Calculated properties

[r2SCAN+rVV10] I4₁md NbAs(001)/P4/mmm BaNb₇O₉(001) interface: d_min (film–substrate) = 2.19 Å, junction contact potential = 1.36 eV
[rev-vdW-DF2] HfPt3Se5Te3 in P3m1: formation energy from the elements = -0.47 eV/atom
[r2SCAN+rVV10] Ca₂CuO₂Br₂ in I4/mmm, No. 139, evaluated at temperature T = 300 K: ω at 50% κ_ph accumulation = 66 cm⁻¹, ω at 90% κ_ph accumulation = 285 cm⁻¹
[r²SCAN] Ba₂Pt₆InAl intermetallic in R-3m, No. 166: Fermi-level DOS projected onto Ba 5d orbitals (per eV per Ba atom) = 0.13, Fermi-level DOS projected onto Pt 5d orbitals (per eV per Pt atom) = 0.15, Fermi-level DOS projected onto In 5s orbitals (per eV per In atom) = 0.014, Fermi-level DOS projected onto In 5p orbitals (per eV per In atom) = 0.11, Fermi-level DOS projected onto Al 3p orbitals (per eV per Al atom) = 0.20
[r2SCAN+rVV10] amorphous Sn71W16Zn13 oxide (remark: a learned potential made the glass; this method failed its lab check; its conductivities tend to be low): κ_AF at 600 K = 0.817 W/(m K)
[r2SCAN+rVV10 with HSE06 band edges] film of P-3m1 Sb₂Te(0001) on P4₁2₁2 TeO₂(101) (remark: this method failed a lab check: a barrier's change between two metals on one substrate): Schottky barrier Φ_n = 1.47 eV, Schottky barrier Φ_p = 2.65 eV
[r²SCAN] Fe7InN2 in Fm-3m: site-projected magnetic moment of In = -0.11 μB, site-projected magnetic moment of N = 0.06 μB
[r²SCAN] copper gallium aluminum selenide Cu₂GaAlSe₄ in I-4, No. 82, evaluated at temperature T = 300 K: intragranular κ_lat along the a axis (grain size 100 nm) = 2.7 W/(m K), b-axis κ_ph within one 100 nm crystallite = 2.7 W/(m K), lattice thermal conductivity along the c axis within a single 100 nm grain = 2.5 W/(m K)
[r2SCAN+rVV10] La4BBr5 in C2/m: CIELAB lightness L* = 49, a* value = -3, CIE b* = 3, colour coordinate C* (CIELAB) = 4
[optPBE-vdW] lanthanum tantalum oxide LaTa₄O₁₂ in Im-3m, No. 229, neutral H at an interstitial site (Hᵢ), 34-atom simulation cell, with respect to the elemental phases (remark: doubtful: it includes the strain energy of another functional's geometry): E_f = 2.52 eV
[r²SCAN] Pd8Bi2Se in Immm: Fermi-level density of states = 0.53 per eV per atom
[derived from the RPA on the volume (on r2SCAN's orbitals)] Mg3(BO3)(OH)2F in P21/m: density calculated in the random-phase approximation = 2.846 g/cm^3
[r2SCAN+U] aluminum vanadium oxide Al₄VO₇ in Cmcm, No. 63: formation energy from the elements = -3.09 eV/atom
[DFT-LDA] gold indium boride Au₂In₂B in Immm, No. 71: density of states N(E) averaged over approximately E_F ± 0.2 eV = 0.306 states/eV per atom
[r²SCAN] CuAg₁₂In₃ intermetallic in P4/mmm, No. 123: unscreened intraband plasma energy = 7.71 eV, unscreened plasma energy (minimum over polarisation directions) = 7.28 eV, −Re(ε)/Im(ε) at a wavelength of 633 nm = 3.2, solar absorptance α_s (opaque) = 15 %, luminous transmittance T_lum for a 10 nm thin film = 42 %, width of the hyperbolic region = 0.00 eV
[r2SCAN with HSE06 band edges] yttrium tin fluoride YSnF₇ in P2₁/c, No. 14, F vacancy (V_F), crystallographic site 4e, x/a = 0.48, y/b = 0.23, z/c = 0.36: ZPL (h⁺ capture at q = 0) = 5.07 eV, Franck–Condon relaxation energy on hole trapping by the 0 charge state = 2.59 eV, average vibrational quantum for hole capture by a center of charge 0 = 46 meV, crossing-point barrier for nonradiative multiphonon hole capture by the center in charge state 0 = 0.60 eV, emission peak energy for radiative hole capture in charge state 0 = 2.48 eV, full width at half maximum of the emission band at room temperature for hole capture at charge 0 = 0.96 eV